Calculated properties

When Cs5U2S4ICl8 in Immm is calculated with r2SCAN+rVV10, the mean Bader atomic volume of cesium is 38.1 Å3, the mean Bader atomic volume of uranium is 18.3 Å3, the mean Bader atomic volume of sulfur is 28.2 Å3, the mean Bader atomic volume of iodine is 60.0 Å3 and the mean Bader atomic volume of chlorine is 33.0 Å3.
When monoclinic Au2Cu4Ni3 in No. 12 is calculated with DFT (r2SCAN), the formation energy from the elements is 0.0 eV/atom.
We ran DFT (PBEsol) on HoVB4 in Pbam and found that its critical temperature T_c (Coulomb pseudopotential μ* = 0.10, 4f moments excluded) is 0.00 K and its critical temperature T_c (Coulomb pseudopotential μ* = 0.16, 4f moments excluded) is 0.00 K.
We ran DFT (r2SCAN) on monoclinic Co2Sc2V in No. 15 and found that its magnitude of the V quadrupole coupling constant is 3.86 MHz, its position of the highest-frequency peak in the vanadium NQR spectrum is 0.820 MHz, its zz component of the Co electric-field-gradient tensor in its principal axis system is -1.52 ×10²¹ V/m², its cobalt electric field gradient (EFG) asymmetry parameter is 0.92, its magnitude of the Co quadrupole coupling constant is 15.5 MHz and its position of the highest-frequency peak in the cobalt NQR spectrum is 3.01 MHz.
We ran hybrid DFT (HSE06) on tetragonal AgInMg2Te4 in No. 121 and found that its formation energy from the elements is -0.7 eV/atom.
We ran DFT (r2SCAN) on a neutral vacant Sn site in L21 Co2HfSn (at the Sn-rich extreme) (remark: ends as Co on Sn's site beside a vacancy of Co) and found that its formation energy before geometry optimization is 4.65 eV and its change in net magnetisation is 2 Bohr magnetons.
When monoclinic AsBaGa in No. 8 is calculated with r2SCAN+rVV10, the hole eff. mass (b direction) is 0.51 m₀, the m_h* (∥ a) is 0.54 m₀ and the out-of-plane hole effective mass (⊥ ab) is 1.2 m₀.
We ran DFT (PBEsol) on AuHg2GaTe4 in I-42m and found that its atomic volume is 32 Å³ per atom.
We ran TPSS on tetragonal Cr8Nb in No. 139 and found that its electronic DOS in a window of about ±0.2 eV centered on the Fermi energy is 0.644 states/eV per atom.
When monoclinic CdK2O4Zn2 in No. 12 is calculated with DFT (r2SCAN), the Zn–O nearest-neighbor distance is 1.94 Å, the Cd–O nearest-neighbor distance is 2.27 Å and the K–O nearest-neighbor distance is 2.85 Å.
When monoclinic AsIn4P3 in No. 8 is calculated with GFN1-xTB (tight binding), the Debye temperature from elastic constants is 239.6 K.
When tetragonal F6Li2Pd in No. 136 is calculated with DFT (r2SCAN), the average on-site IFC (Li) is 49 N/m, the average on-site IFC (Pd) is 794 N/m and the average on-site IFC (F) is 152 N/m.
When hexagonal La2O2Te in No. 194 is calculated with DFT (r2SCAN), the n(La 5d) per atom summed over filled states is 1.4, the occupied La 5d band center relative to the valence band maximum is -3.53 eV, the n(La 4f) per atom summed over filled states is 0.2, the occupied La 4f band center relative to the valence band maximum is -2.71 eV, the n(O 2p) per atom summed over filled states is 4.7 and the occupied O 2p band center relative to the valence band maximum is -3.66 eV.
We ran r2SCAN+U on V3O4F2 in P-1 and found that its mean Bader atomic volume of vanadium is 7.7 Å3, its mean Bader atomic volume of oxygen is 12.4 Å3 and its mean Bader atomic volume of fluorine is 11.6 Å3.
When monoclinic NiO10P2V2 in No. 14 is calculated with r2SCAN+U, the ΔE_hull is 0.0 meV/atom and the crystal density is 3.77 g/cc.
We ran DFT (r2SCAN) on Zn6GaAl12 in R-3 and found that its density of electronic states at ε_F is 0.33 per eV per atom.
When a-Ti-Ge-Ta-O (cation ratio Ti:Ge:Ta = 38:33:29) is calculated with r2SCAN+rVV10 (remark: a learned potential made the glass), the average BEC of Ge is 3.78 e, the average BEC of O is -2.27 e, the average BEC of Ta is 6.07 e and the average BEC of Ti is 4.78 e.
We ran DFT (r2SCAN) on monoclinic MgO8SnSrTi2 in No. 8 (remark: without LO-TO splitting) and found that its ω_max(Γ) is 698 cm-1.
When orthorhombic Au2Co3Mn2NNi in No. 42 (-2.25% (001) biaxial strain) is calculated with r2SCAN+rVV10, the electronic DOS in a window of about ±0.2 eV centered on the Fermi energy is 0.523 states/eV per atom, the spin polarization near the Fermi level is -22.15 % and the largest atomic spin magnetic moment is 3.285 Bohr magnetons.
We ran r2SCAN+rVV10 on monoclinic I6Na3Y in No. 5 and found that its Y–I nearest-neighbor distance is 3.04 Å and its Na–I nearest-neighbor distance is 3.14 Å.
When monoclinic C16H15BrN2O2 in No. 9 is calculated with r2SCAN+rVV10, the electron effective mass is 2.00 m₀.
We ran r2SCAN+rVV10 with HSE06 band edges on F on the S site in rhombohedral Cd4S3Se in No. 160 (3a site at (0, 0, 0.56)) and found that its donor level (+/0) above E_v is 1.69 eV, its donor level (+/0) below E_c is 0.02 eV, its acceptor level (0/-) above E_v is 1.69 eV and its acceptor level (0/-) below E_c is 0.02 eV.
We ran DFT (PBEsol) on Mg2ZnCdSe4 in Cm and found that its computed energy band gap is 1.5 eV.
When LiNiTc2O8 in P-3m1 is calculated with hybrid DFT (HSE06), the computed energy band gap is 0.0 eV.
We ran DFT (r2SCAN) on trigonal As2BiCs3O8 in No. 164 and found that its average Cs Bader charge is 0.88 e, its average Bi Bader charge is 2.17 e, its average As Bader charge is 2.77 e and its average O Bader charge is -1.29 e.
When Lu2Cr2C3 in C2/m (+0.8% biaxial strain in the (100) plane) is calculated with DFT (r2SCAN) (remark: doubtful: the average over energy may be far from the value at the Fermi level itself, and can even change the other way), the electronic DOS in a window of about ±0.2 eV centered on the Fermi energy is 0.573 states/eV per atom.
When TlCr3V2S8 in Cm is calculated with DFT (r2SCAN), the electron effective mass along a direction 5° from [100] is 13 m₀ and the electron effective mass along b is 13 m₀.
We ran DFT (r2SCAN) on beta′-Mg9Si5 (600 K) and found that its median phonon mean free path for heat conduction is 8.8 nm, its median group velocity v_g of the heat carriers is 4.2 km s⁻¹ and its median τ_ph (heat carriers) is 1.9 ps.
When GdNpSe4 in Imm2 is calculated with r2SCAN+rVV10, the resistivity–mean free path product along the worst axis is 118 ×10⁻¹⁶ Ω m².
When CaAl2Si2-type As2BaMg2 in No. 164 is calculated with DFT (PBEsol), the lowest Γ-point phonon frequency excluding acoustic modes (imaginary reported as negative) is 91.49 cm-1, the average κ_L at room temperature is 6.113 W/mK, the lattice thermal conductivity κ_⊥ (normal to c) at room temperature is 6.444 W/mK, the lattice thermal conductivity parallel to c (300 K) is 5.451 W/mK and the lattice thermal conductivity (κ_xx + κ_yy + κ_zz)/3 at room temperature with one isotope per element is 6.190 W/mK.
When La3Y2NbN6 in C2/m is calculated with DFT (r2SCAN), the formation energy from the elements is -1.6 eV/atom.
We ran DFT (r2SCAN) on rhombohedral Ga3InSn3 in No. 148 and found that its absorption cross section per unit volume of a small sphere in water from 400 to 700 nm is 5.4 μm²/μm³ and its absorption cross section per unit volume of a small sphere in water from 700 to 1350 nm is 1.5 μm²/μm³.